DFT results

CsNCO (space group R3m) by DFT-r2SCAN => volume of the conventional unit cell (hexagonal axes) 326.0 Å³, number of atoms in the cell 12
MgAl6TcSi16O48 (space group P1) by r²SCAN+rVV10 => volume of the conventional unit cell (72 atoms) 881.3 Å³
Cu2Pr4O7 (space group C2/m) by r²SCAN+rVV10 => volume of the conventional unit cell 391.3 Å³, number of formula units Z 2
CoIn7Ga8Al16O48 (space group C2) by DFT-r2SCAN => volume of the conventional unit cell 1838 Å³, number of formula units Z 2, volume per atom 11.49 Å³